Compound; Space group; Theory; Optical absorption per unit volume of a small spherical particle in water between 400 and 700 nm [μm²/μm³]; Optical absorption per unit volume of a small spherical particle in water between 700 and 1350 nm [μm²/μm³]
barium zinc phosphide BaZn3P3; Pm-3n; r²SCAN; 4.3; 16
ZrRh4Zn2Al; P4/mmm; r²SCAN; 12; 5.2
calcium rhodium silicide CaRh2Si2; I4/mmm; r²SCAN; 21; 5.8
intermetallic NbCoNiRh; Pmmm; r²SCAN; 6.4; 1.8
intermetallic ZrCuSn2; P4/nmm; r²SCAN; 11; 5.0
calcium indium phosphide Ca3InP; C2/m; r2SCAN+rVV10; 20; 6.8
intermetallic MgPd12Bi3; P4/mmm; r²SCAN; 12; 3.3
intermetallic ScRuRhGa; Pmmm; r²SCAN; 13; 8.2